First-principles data

Within r²SCAN, Zr2SeS2 [C2/m] is found to have a unit-cell volume of 430.2 Å³ and a number of atoms in the cell of 20. NbCoPb [F-43m] was studied in PBE, where its cell volume equals 221.7 Å³ and its number of atoms in the cell equals 12. Within HSEsol, Ag8PbCd3Zn12Ga8S32 [P1, triclinic] is found to have a unit-cell volume (Z = 1) of 1343 Å³ and a volume per atom of 20.98 Å³. Mg6La4CdAg [Fmm2, orthorhombic] was studied in r2SCAN+SOC, where its volume of the conventional unit cell (48 atoms) equals 1319 Å³. ordered W0.5Mo0.5S2 [Pm, monoclinic] was studied in PET-OMAD-S+D3(BJ) (machine-learned potential), where its conventional cell volume (6 atoms) equals 97.91 Å³. NiO (nickel oxide) [P4_2/mmc, tetragonal] was studied in OFR2, where its volume of the conventional unit cell equals 38.44 Å³ and its number of atoms in the cell equals 4. Within r²SCAN, LaRh2Ge2 [I4/mmm, tetragonal] is found to have a volume of the unit cell (10 atoms) of 186.9 Å³ and a volume per atom of 18.69 Å³. LaIrP [I4_1md, tetragonal] was studied in r2SCAN+SOC, where its cell volume V (12 atoms) equals 247.5 Å³. FrInBi2 [C2/c, monoclinic] was studied in r2SCAN+rVV10, where its unit cell volume equals 644.3 Å³ and its number of formula units Z equals 4. VPb [P2_13, cubic] was studied in HSE06, where its unit-cell volume equals 150.7 Å³ and its number of atoms in the cell equals 8. Within optPBE-vdW, In3PAs2 [Pm, monoclinic] is found to have a volume of the unit cell (12 atoms) of 347.4 Å³. δ-AuSn [P6_3/mmc, hexagonal] was studied in PET-OMat-S (machine-learned potential), where its conventional cell volume equals 95.46 Å³ and its number of formula units Z equals 2. AgBiPdF6 [P42nm] was studied in r²SCAN, where its unit-cell volume (18 atoms) equals 297.4 Å³ and its volume per atom equals 16.52 Å³. Within HSE06, Al6Si5 [R-3c] is found to have a unit cell volume (hexagonal axes) of 1260 Å³ and a number of atoms in the cell of 66. HgZn2STe2 [I-4m2, tetragonal] was studied in HSE06, where its unit cell volume equals 331.6 Å³ and its number of atoms in the cell equals 12. PtZn2 [Fm-3m] was studied in PET-OMat-S (machine-learned potential), where its volume of the unit cell equals 213.8 Å³ and its number of formula units Z equals 4.